Calculated properties

Q: What does r2SCAN give for B2 AgYb?
A: The distance to the convex hull is 0.0 meV atom⁻¹, the atomization energy per atom is 2.79 eV atom⁻¹, the electronic density of states at the Fermi level N(EF) is 1.02 per eV per atom, the γ_bare is 4.80 mJ/(mol K²), the ρ_calc is 9.86 g/cm³ and the formation energy per atom including spin-orbit coupling is -0.353 eV atom⁻¹.
As measured, it has a density of 9.36 g/cm³ (high-temperature form, CsCl type, X-ray density, X-ray diffraction).